DFT results

At the r²SCAN level, LaRuIn$_4$ in Pmma, no. 51 shows a nearest neighbours (Ru–In) of 2.61 Å and a nearest neighbours (La–Ru) of 3.04 Å. According to r2SCAN+rVV10, Sr$_2$InSnN in P2$_1$/m, no. 11 has a nearest neighbours (In–N) of 2.10 Å, a nearest neighbours (Sr–N) of 2.45 Å and a nearest neighbours (In–Sn) of 2.74 Å. At the r²SCAN level, Ag2TiTeO6 in R3 shows a nearest neighbours (Te–O) of 1.92 Å, a nearest neighbours (Ti–O) of 1.93 Å and a nearest neighbours (Ag–O) of 2.37 Å. At the r2SCAN+rVV10 level, BaIn$_2$As in P4mm, no. 99 shows a nearest neighbours (In–As) of 2.97 Å and a nearest neighbours (Ba–As) of 3.37 Å. According to r²SCAN, ZnMnCr$_4$S$_8$ in F-43m, no. 216 has a nearest neighbours (Zn–S) of 2.35 Å, a nearest neighbours (Mn–S) of 2.37 Å and a nearest neighbours (Cr–S) of 2.40 Å. According to r²SCAN, Ca$_2$Pt$_2$Zn$_3$Ga in Cm, no. 8 has a nearest neighbours (Pt–Ga) of 2.57 Å, a nearest neighbours (Pt–Zn) of 2.57 Å and a nearest neighbours (Ca–Pt) of 2.87 Å. According to r²SCAN, Sc$_4$IrZn$_2$Ga in R-3m, no. 166 has a nearest neighbours (Sc–Ir) of 2.77 Å, a nearest neighbours (Sc–Zn) of 2.80 Å and a nearest neighbours (Sc–Ga) of 2.88 Å. At the r2SCAN+rVV10 level, AgNiTe$_4$ in P2/m, no. 10 shows a nearest neighbours (Ni–Te) of 2.57 Å and a nearest neighbours (Ag–Te) of 2.81 Å. According to r2SCAN+rVV10, PbLa$_2$Br$_2$ in R-3m, no. 166 has a nearest neighbours (La–Br) of 3.12 Å and a nearest neighbours (Pb–La) of 3.22 Å. At the r2SCAN+rVV10 level, BaPu$_2$Cl$_8$ in P-1, no. 2 shows a nearest neighbours (Pu–Cl) of 2.79 Å and a nearest neighbours (Ba–Cl) of 3.15 Å. According to r²SCAN, Ca2Fe2Si2C in C2/m has a nearest neighbours (Fe–C) of 1.77 Å, a nearest neighbours (Fe–Si) of 2.30 Å and a nearest neighbours (Ca–C) of 2.62 Å. At the r2SCAN+rVV10 level, UOBr2 in Cm shows a nearest neighbours (U–O) of 2.23 Å and a nearest neighbours (U–Br) of 3.03 Å.